Simulation summary

Am (space group Fm-3m) was studied in r²SCAN, where its shear modulus equals 14.6 GPa, its Young's modulus E equals 36.3 GPa, its negative ratio of transverse to axial strain equals 0.24, its calculated density equals 12 g/cm³, its bulk modulus (K) equals 23.5 GPa and its universal anisotropy factor A<sub>U</sub> equals 1.8. Experiment gives Am (Fm-3m) a density of 13.77 g/cm³ (fcc). Experiment gives Am (dhcp) a bulk modulus of 30 GPa (approximate, diamond anvil cell).